First-principles data

Crystal & Space group & Theory & Result \\
\hline
InRu5Sc6 & Immm & DFT (r2SCAN) & bulk modulus B 137 GPa \\
Al3Fe5 & Im-3m & MEAM (force field) & atomic volume 12 Å3/atom \\